{"compound": "monoclinic Ag₂CrO₂(PO₄)", "space_group": "C2/m, monoclinic", "method": "r2SCAN+U", "average spin moment per Cr atom including induced moments [μB]": 1}
{"compound": "tetragonal Fr₂NiO₂", "space_group": "I4/mmm, tetragonal", "method": "r2SCAN+U+rVV10", "average spin moment per Ni atom including induced moments [μB]": 2}